DFT results

- Al2AsP (I-42d), at 600 K: DFT-r2SCAN phonon frequency below which 50% of the heat is carried for a grain size of 100 nm 93 cm^-1, phonon frequency below which 90% of the heat is carried for a grain size of 100 nm 190 cm^-1
- orthorhombic BaCuF5 (No. 71), at 300 K: DFT-r2SCAN phonon frequency below which 50% of the heat is carried for a grain size of 100 nm 66 cm^-1, phonon frequency below which 90% of the heat is carried for a grain size of 100 nm 259 cm^-1
- orthorhombic Tb3GaO6 (No. 36), at 600 K: DFT-r2SCAN phonon frequency below which 50% of the heat is carried for a grain size of 100 nm 59 cm^-1, phonon frequency below which 90% of the heat is carried for a grain size of 100 nm 190 cm^-1
- orthorhombic Sc2Te (No. 62), at 300 K: DFT-r2SCAN phonon frequency below which 50% of the heat is carried for a grain size of 100 nm 54 cm^-1, phonon frequency below which 90% of the heat is carried for a grain size of 100 nm 116 cm^-1
- orthorhombic CaGaO(BO3) (No. 37), at 600 K: DFT-r2SCAN phonon frequency below which 50% of the heat is carried for a grain size of 100 nm 56 cm^-1, phonon frequency below which 90% of the heat is carried for a grain size of 100 nm 212 cm^-1
- PtN2 (Pa-3), at 600 K: DFT-r2SCAN phonon frequency below which 50% of the heat is carried for a grain size of 100 nm 145 cm^-1, phonon frequency below which 90% of the heat is carried for a grain size of 100 nm 533 cm^-1
- tetragonal SrRuO4 (No. 141), at 300 K: DFT-r2SCAN phonon frequency below which 50% of the heat is carried for a grain size of 100 nm 54 cm^-1, phonon frequency below which 90% of the heat is carried for a grain size of 100 nm 128 cm^-1
- LiH2PO4 (Pna21), at 300 K: DFT-r2SCAN phonon frequency below which 50% of the heat is carried for a grain size of 100 nm 58 cm^-1, phonon frequency below which 90% of the heat is carried for a grain size of 100 nm 195 cm^-1
- orthorhombic La2ZnO4 (No. 62), at 600 K: DFT-r2SCAN phonon frequency below which 50% of the heat is carried for a grain size of 100 nm 50 cm^-1, phonon frequency below which 90% of the heat is carried for a grain size of 100 nm 167 cm^-1
- orthorhombic MgP2 (No. 33), at 300 K: DFT-r2SCAN phonon frequency below which 50% of the heat is carried for a grain size of 100 nm 79 cm^-1, phonon frequency below which 90% of the heat is carried for a grain size of 100 nm 195 cm^-1
- BaTi4(PO4)6 (R-3), at 300 K: DFT-r2SCAN phonon frequency below which 50% of the heat is carried for a grain size of 100 nm 110 cm^-1, phonon frequency below which 90% of the heat is carried for a grain size of 100 nm 338 cm^-1
- tetragonal Cd2SnSiAs4 (No. 121), at 600 K: r²SCAN+rVV10 phonon frequency below which 50% of the heat is carried for a grain size of 100 nm 44 cm^-1, phonon frequency below which 90% of the heat is carried for a grain size of 100 nm 109 cm^-1
- cubic Cr4SiSe8 (No. 216), at 600 K: DFT-r2SCAN phonon frequency below which 50% of the heat is carried for a grain size of 100 nm 49 cm^-1, phonon frequency below which 90% of the heat is carried for a grain size of 100 nm 93 cm^-1
- pyrochlore Nd2Zr2O7, at 300 K: DFT-r2SCAN phonon frequency below which 50% of the heat is carried for a grain size of 100 nm 59 cm^-1, phonon frequency below which 90% of the heat is carried for a grain size of 100 nm 278 cm^-1
- monoclinic Y2IrO6 (No. 14), at 600 K: DFT-r2SCAN phonon frequency below which 50% of the heat is carried for a grain size of 100 nm 55 cm^-1, phonon frequency below which 90% of the heat is carried for a grain size of 100 nm 235 cm^-1
- rhombohedral KNdS2 (No. 166), at 300 K: r²SCAN+rVV10 phonon frequency below which 50% of the heat is carried for a grain size of 100 nm 77 cm^-1, phonon frequency below which 90% of the heat is carried for a grain size of 100 nm 137 cm^-1
- monoclinic LiSr2Fe2N3 (No. 15), at 300 K: DFT-r2SCAN phonon frequency below which 50% of the heat is carried for a grain size of 100 nm 78 cm^-1, phonon frequency below which 90% of the heat is carried for a grain size of 100 nm 177 cm^-1
- monoclinic K3LiIrO4 (No. 15), at 300 K: DFT-r2SCAN phonon frequency below which 50% of the heat is carried for a grain size of 100 nm 52 cm^-1, phonon frequency below which 90% of the heat is carried for a grain size of 100 nm 237 cm^-1
- monoclinic BeSiAsP (No. 9), at 300 K: DFT-r2SCAN phonon frequency below which 50% of the heat is carried for a grain size of 100 nm 116 cm^-1, phonon frequency below which 90% of the heat is carried for a grain size of 100 nm 213 cm^-1
- SrMnO(BO3) (Pnma), at 300 K: r²SCAN+U phonon frequency below which 50% of the heat is carried for a grain size of 100 nm 73 cm^-1, phonon frequency below which 90% of the heat is carried for a grain size of 100 nm 340 cm^-1
- monoclinic Bi2O2(SO4) (No. 15), at 300 K: DFT-r2SCAN phonon frequency below which 50% of the heat is carried for a grain size of 100 nm 73 cm^-1, phonon frequency below which 90% of the heat is carried for a grain size of 100 nm 419 cm^-1
- rhombohedral IrTe6Cl3 (No. 167), at 300 K: r²SCAN+rVV10 phonon frequency below which 50% of the heat is carried for a grain size of 100 nm 38 cm^-1, phonon frequency below which 90% of the heat is carried for a grain size of 100 nm 96 cm^-1
- cubic Mg4B6O12S (No. 217), at 600 K: DFT-r2SCAN phonon frequency below which 50% of the heat is carried for a grain size of 100 nm 123 cm^-1, phonon frequency below which 90% of the heat is carried for a grain size of 100 nm 583 cm^-1
- monoclinic KNdSiS4 (No. 4), at 600 K: r²SCAN+rVV10 phonon frequency below which 50% of the heat is carried for a grain size of 100 nm 36 cm^-1, phonon frequency below which 90% of the heat is carried for a grain size of 100 nm 197 cm^-1
- triclinic Ba3SrCa2W2O12 (No. 1), at 300 K: DFT-r2SCAN phonon frequency below which 50% of the heat is carried for a grain size of 100 nm 66 cm^-1, phonon frequency below which 90% of the heat is carried for a grain size of 100 nm 373 cm^-1
- tetragonal BaB2C2 (No. 140), at 300 K: DFT-r2SCAN phonon frequency below which 50% of the heat is carried for a grain size of 100 nm 298 cm^-1, phonon frequency below which 90% of the heat is carried for a grain size of 100 nm 634 cm^-1
- monoclinic Na4CoTeO6 (No. 13), at 600 K: r²SCAN+U phonon frequency below which 50% of the heat is carried for a grain size of 100 nm 69 cm^-1, phonon frequency below which 90% of the heat is carried for a grain size of 100 nm 250 cm^-1
- Mn2WSe4 (P1), at 600 K: DFT-r2SCAN phonon frequency below which 50% of the heat is carried for a grain size of 100 nm 34 cm^-1, phonon frequency below which 90% of the heat is carried for a grain size of 100 nm 64 cm^-1
- orthorhombic Mg6Ge2Si (No. 71), at 300 K: DFT-r2SCAN phonon frequency below which 50% of the heat is carried for a grain size of 100 nm 102 cm^-1, phonon frequency below which 90% of the heat is carried for a grain size of 100 nm 224 cm^-1
- monoclinic Ba2LaAg5S6 (No. 12), at 300 K: DFT-r2SCAN phonon frequency below which 50% of the heat is carried for a grain size of 100 nm 39 cm^-1, phonon frequency below which 90% of the heat is carried for a grain size of 100 nm 131 cm^-1
- tetragonal AgCuZnSnSe4 (No. 82), at 300 K: r²SCAN+rVV10 phonon frequency below which 50% of the heat is carried for a grain size of 100 nm 33 cm^-1, phonon frequency below which 90% of the heat is carried for a grain size of 100 nm 89 cm^-1
- tetragonal FeIn2Se4 (No. 121), at 600 K: r²SCAN+rVV10 phonon frequency below which 50% of the heat is carried for a grain size of 100 nm 39 cm^-1, phonon frequency below which 90% of the heat is carried for a grain size of 100 nm 70 cm^-1